Computed values

ThCr2Si2-type LaCo₂Si₂; PBEsol+DMFT; linear specific heat coefficient γ: 8.995 mJ/(mol K²)
TaNb₂MoP₄ in #156; PBEsol+DMFT; linear specific heat coefficient γ: 6.856 mJ/(mol K²)
BaNiGa₃ in #107, (100) face, 4.4 Å thin film; PBEsol+DMFT; linear specific heat coefficient γ: 15.210 mJ/(mol K²)
VSn₃Se₈ in #164; PBEsol+DMFT; linear specific heat coefficient γ: 54.00 mJ/(mol K²)
MgNi3S4 in P-43m; PBEsol+DMFT; linear specific heat coefficient γ: 19.248 mJ/(mol K²)
TiAl₂ in #141, biaxially strained by -0.75% in the (001) plane; PBEsol+DMFT; linear specific heat coefficient γ: 2.469 mJ/(mol K²)
SnNb3Se6Te2 in P3m1, at 4.5 GPa; PBEsol+DMFT; linear specific heat coefficient γ: 22.96 mJ/(mol K²)
Ni3Se2 in Cmcm, on the lattice of Ni3S2; PBEsol+DMFT; linear specific heat coefficient γ: 9.220 mJ/(mol K²)
Fe5Si in P-62m, -0.5% biaxial strain in the (0001) plane; PBEsol+DMFT; linear specific heat coefficient γ: 55.362 mJ/(mol K²)
Ru4CoAu4 in I4/mmm; PBEsol+DMFT; linear specific heat coefficient γ: 86.472 mJ/(mol K²)
eta-Ti₃N₂; PBEsol+DMFT; linear specific heat coefficient γ: 6.035 mJ/(mol K²)
IrRhZnAl in #216, (110) face, 6.3 Å thin film; PBEsol+DMFT; linear specific heat coefficient γ: 6.276 mJ/(mol K²)